DFT results

With PET-OMat-S+D3(BJ) (machine-learned potential), we obtain for half-Heusler HfNiSn in F-43m a unit cell volume (12 atoms) of 220.8 Å³.